| Compound | Symmetry | Method | Result |
|---|---|---|---|
| tetragonal Au6Si2Y | P4/mmm | r2SCAN | second-order elastic constant C11 168 GPa; second-order elastic constant C12 88.6 GPa; second-order elastic constant C13 132 GPa; second-order elastic constant C33 172 GPa; second-order elastic constant C44 37.1 GPa; second-order elastic constant C66 13.7 GPa |
| cubic NiScZnZr | F-43m | r2SCAN | second-order elastic constant C11 158 GPa; second-order elastic constant C12 89.0 GPa; second-order elastic constant C44 46.0 GPa |